r2SCAN+rVV10 predicts that rubidium tin sulfide (Rb₂SnS₃) (P1̄) has a mean Bader charge (Rb) of 0.83 e, a mean Bader charge (Sn) of 1.55 e and a mean Bader charge (S) of -1.07 e. r2SCAN+rVV10 predicts that a random alloy of Mg0.111Zn0.889Te (F-43m) has a mean nearest neighbour distances (Mg–Te) of 2.75 Å and a mean nearest neighbour distances (Zn–Te) of 2.64 Å. r²SCAN gives TiTa2Pd (P4mm) an absorption of a small sphere in water (400 to 700 nm) of 16 μm²/μm³ and an absorption of a small sphere in water (700 to 1350 nm) of 4.0 μm²/μm³. r2SCAN+rVV10 predicts that LaHgTc2O8 (P-3m1) has a states at Fermi level with spin-orbit coupling of 0.41 per eV per atom. r²SCAN gives vanadium chromium germanide (V₂Cr₃Ge) (P6₃/mmc) a net moment of 0.00 μB per atom. r²SCAN predicts that Gd2Fe2Br (P63/mmc) has a bulk modulus of 64 GPa. r²SCAN predicts that FeSi3 (P21/m) has a resistivity times mean free path along worst axis of 125 ×10⁻¹⁶ Ω m². r2SCAN+rVV10 predicts that Al₂MgSe₃Te (P1) has a mean Bader charge (Mg) of 1.64 e, a mean Bader charge (Al) of 2.18 e, a mean Bader charge (Te) of -1.40 e and a mean Bader charge (Se) of -1.53 e. PBEsol+DMFT predicts that FeO (I4/mmm) (remark: not the ground state) has a largest lasting moment of a d shell in the paramagnet of 3.841 μB and a largest instantaneous moment of a d shell of 3.861 μB. r²SCAN predicts that intermetallic Ni₃Rh₃Pt₂ (Pmmm) has a theoretical band gap with spin-orbit coupling of 0.00 eV. HSE06+D3(BJ) predicts that C₁₀H₁₀F₆IN₂P (C2/m) (-0.5% (100) biaxial strain) has a theoretical band gap of 4.70 eV. r²SCAN gives intermetallic V₂MnFe (Fm3̄m) (spin-unpolarized) a density of 7.65 g/cm³, a cohesive energy of 4.33 eV/atom and a states at Fermi level of 1.062 per eV per atom. r²SCAN gives intermetallic Ti₄TaOs (C2/m) a bulk modulus of 164 GPa. r²SCAN predicts that samarium ruthenium oxide (Sm₃RuO₇) (Amm2) (at T = 300 K) has a frequency below which heat is carried (50%) of 44 cm-1 and a frequency below which heat is carried (90%) of 236 cm-1. r2SCAN+U gives GaAlCrF6 (C2) a hole mass (at 20° from a) of 24 m_e and a hole mass (along b) of 26 m_e. r²SCAN predicts that intermetallic MoNiGa (Imma) has a quadrupole coupling size (Ni) of 10.1 MHz, a highest NQR line (Ni) of 5.10 MHz, a field gradient Vzz (Ga) of 3.90 ×10²¹ V/m², a field gradient's asymmetry (Ga) of 0.68, a quadrupole coupling size (Ga) of 16.1 MHz and a highest NQR line (Ga) of 8.66 MHz.